Calculated properties

1. Y<sub>4</sub>MgSe<sub>7</sub> (space group Cm): HSE06 + SOC undoped conductivity over relaxation time (600 K) 1.3e-05 ×10¹⁸ per Ω m s, undoped conductivity over relaxation time (900 K) 0.0016 ×10¹⁸ per Ω m s
2. SrSnTe<sub>2</sub> (space group P4/mmm): HSE06 + SOC undoped conductivity over relaxation time (300 K) 6.2e-05 ×10¹⁸ per Ω m s, undoped conductivity over relaxation time (600 K) 0.021 ×10¹⁸ per Ω m s, undoped conductivity over relaxation time (900 K) 0.22 ×10¹⁸ per Ω m s
3. CuVO<sub>4</sub> (space group Imma): HSE06 + SOC undoped conductivity over relaxation time (900 K) 0.00014 ×10¹⁸ per Ω m s
4. InSe<sub>3</sub> (space group P1): HSE06 + SOC undoped conductivity over relaxation time (best conducting, 900 K) 0.0037 ×10¹⁸ per Ω m s, undoped conductivity over relaxation time (second, 900 K) 0.0010 ×10¹⁸ per Ω m s, undoped conductivity over relaxation time (third, 900 K) 0.00086 ×10¹⁸ per Ω m s
5. RhBO<sub>3</sub> (space group R-3c): r2SCAN + SOC (remark: The undoped crystal's own electrons and holes change the coefficient by 10 μV/K or more up to 10¹⁸ per cm³ at 900 K, and the second set's often at heavier doping and lower temperature too. Those values hang on the gap, and on giving electrons and holes the same relaxation time. r2SCAN usually makes a gap too narrow. HSE06 gives these bands a gap of 3.13 eV) undoped conductivity over relaxation time (900 K) 0.0020 ×10¹⁸ per Ω m s
6. Cd<sub>3</sub>O<sub>2</sub>S (space group Cc): HSE06 + SOC undoped conductivity over relaxation time (best conducting, 600 K) 9.5e-05 ×10¹⁸ per Ω m s, undoped conductivity over relaxation time (best conducting, 900 K) 0.0075 ×10¹⁸ per Ω m s, undoped conductivity over relaxation time (second, 600 K) 8.1e-05 ×10¹⁸ per Ω m s, undoped conductivity over relaxation time (second, 900 K) 0.0067 ×10¹⁸ per Ω m s, undoped conductivity over relaxation time (third, 600 K) 8e-05 ×10¹⁸ per Ω m s, undoped conductivity over relaxation time (third, 900 K) 0.0066 ×10¹⁸ per Ω m s
7. Ti<sub>2</sub>Pt<sub>2</sub>InSb (space group I-42d): r2SCAN + SOC (remark: The undoped crystal's own electrons and holes change the coefficient by 10 μV/K or more up to 10¹⁸ per cm³ at 600 K and up to 10¹⁹ at 900 K, and the second set's often at heavier doping and lower temperature too. Those values hang on the gap, and on giving electrons and holes the same relaxation time) undoped conductivity over relaxation time (a, 600 K) 0.0038 ×10¹⁸ per Ω m s, undoped conductivity over relaxation time (a, 900 K) 0.097 ×10¹⁸ per Ω m s, undoped conductivity over relaxation time (c, 600 K) 0.0027 ×10¹⁸ per Ω m s, undoped conductivity over relaxation time (c, 900 K) 0.070 ×10¹⁸ per Ω m s
8. BeGeAsP (space group I2<sub>1</sub>2<sub>1</sub>2<sub>1</sub>): r2SCAN + SOC (remark: The undoped crystal's own electrons and holes change the coefficient by 10 μV/K or more up to 10¹⁸ per cm³ at 900 K, and the second set's often at heavier doping and lower temperature too. Those values hang on the gap, and on giving electrons and holes the same relaxation time. r2SCAN usually makes a gap too narrow. HSE06 gives these bands a gap of 1.32 eV) undoped conductivity over relaxation time (600 K) 0.00063 ×10¹⁸ per Ω m s, undoped conductivity over relaxation time (900 K) 0.026 ×10¹⁸ per Ω m s
9. SbAsSe<sub>3</sub> (space group P2<sub>1</sub>/m): r2SCAN + SOC (remark: The undoped crystal's own electrons and holes change the coefficient by 10 μV/K or more up to 10¹⁹ per cm³ at 600 K and up to 10²⁰ at 900 K, and the second set's often at heavier doping and lower temperature too. Those values, of which some even have their sign reversed, hang on the gap, and on giving electrons and holes the same relaxation time. r2SCAN usually makes a gap too narrow. HSE06 gives these bands a gap of 0.54 eV) undoped conductivity over relaxation time (300 K) 0.0049 ×10¹⁸ per Ω m s, undoped conductivity over relaxation time (600 K) 0.33 ×10¹⁸ per Ω m s, undoped conductivity over relaxation time (900 K) 1.7 ×10¹⁸ per Ω m s
10. BiSnBS<sub>4</sub> (space group P2<sub>1</sub>): HSE06 + SOC undoped conductivity over relaxation time (900 K) 0.00012 ×10¹⁸ per Ω m s
11. Sc<sub>2</sub>Rh<sub>5</sub>GeB<sub>2</sub> (space group P4/mbm): HSE06 + SOC undoped conductivity over relaxation time (a, 300 K) 59 ×10¹⁸ per Ω m s, undoped conductivity over relaxation time (a, 600 K) 58 ×10¹⁸ per Ω m s, undoped conductivity over relaxation time (a, 900 K) 57 ×10¹⁸ per Ω m s, undoped conductivity over relaxation time (c, 300 K) 500 ×10¹⁸ per Ω m s, undoped conductivity over relaxation time (c, 600 K) 500 ×10¹⁸ per Ω m s, undoped conductivity over relaxation time (c, 900 K) 500 ×10¹⁸ per Ω m s
12. marcasite-type ruthenium diphosphide: HSE06 + SOC undoped conductivity over relaxation time (600 K) 0.00038 ×10¹⁸ per Ω m s, undoped conductivity over relaxation time (900 K) 0.021 ×10¹⁸ per Ω m s
13. Cu<sub>2</sub>MgSiSe<sub>2</sub>S<sub>2</sub> (space group C2): r2SCAN + SOC undoped conductivity over relaxation time (best conducting, 900 K) 0.00026 ×10¹⁸ per Ω m s, undoped conductivity over relaxation time (second, 900 K) 0.00025 ×10¹⁸ per Ω m s, undoped conductivity over relaxation time (third, 900 K) 0.00022 ×10¹⁸ per Ω m s
14. luzonite Ga<sub>3</sub>AlAs<sub>4</sub>: r2SCAN + SOC undoped conductivity over relaxation time (600 K) 3.4e-05 ×10¹⁸ per Ω m s, undoped conductivity over relaxation time (900 K) 0.0035 ×10¹⁸ per Ω m s
15. YbAgBi (space group P63mc): r2SCAN + SOC (remark: The undoped crystal's own electrons and holes change the coefficient by 10 μV/K or more up to 10²¹ per cm³ at 300 K, up to 10²¹ at 600 K and up to 10²¹ at 900 K, and the second set's often at heavier doping and lower temperature too. Those values, of which some even have their sign reversed, hang on the overlap, and on giving electrons and holes the same relaxation time. r2SCAN can close a real gap) undoped conductivity over relaxation time (300 K) 50 ×10¹⁸ per Ω m s, undoped conductivity over relaxation time (600 K) 86 ×10¹⁸ per Ω m s, undoped conductivity over relaxation time (900 K) 120 ×10¹⁸ per Ω m s
16. arsenic triselenide (space group C2/m): HSE06 + SOC undoped conductivity over relaxation time (600 K) 0.00088 ×10¹⁸ per Ω m s, undoped conductivity over relaxation time (900 K) 0.039 ×10¹⁸ per Ω m s
17. Ca4GeP4 (space group P42/nmc): HSE06 + SOC undoped conductivity over relaxation time (a, 600 K) 0.0029 ×10¹⁸ per Ω m s, undoped conductivity over relaxation time (a, 900 K) 0.069 ×10¹⁸ per Ω m s, undoped conductivity over relaxation time (c, 600 K) 0.0014 ×10¹⁸ per Ω m s, undoped conductivity over relaxation time (c, 900 K) 0.035 ×10¹⁸ per Ω m s